Computed values

When BaMnTeO6 (space group P312) is calculated with r2SCAN+U, the hole mass (in the ab plane) is 14 m_e and the hole mass (along c) is 31 m_e. When a (0001)-oriented surface of SnLuSbO6 (space group P312) is calculated with r²SCAN, the surface energy is 1.40 J/m2.